{"compound": "Sm₃Co₆Sn₅", "space_group": "Immm", "method": "r2SCAN", "total mag. moment w/o 4f contribution [μB per formula unit]": 0.00}
{"compound": "ScGaO₃", "space_group": "Pnma", "method": "phonons at Γ and the response to a field (r2SCAN)", "total (electronic + ionic) dielectric constant passed to AMSET": 24.9, "effective POP energy [meV]": 74}
{"compound": "SrMgPt", "space_group": "Pnma", "method": "r2SCAN", "elastic constant C44 [GPa]": 39.5, "elastic constant C55 [GPa]": 24.8, "elastic constant C66 [GPa]": 31.7}
{"compound": "Rb₂CdF₂I₂", "space_group": "I4/mmm", "method": "WC", "remark": "doubtful", "direction-averaged hole mass mh (harmonic mean) [m_0]": 1.624}